Computed values

At the r2SCAN level, Si<sub>3</sub>ThTi (P6<sub>3</sub>/mmc, hexagonal) shows a states at the Fermi level of 0.53 per eV per atom.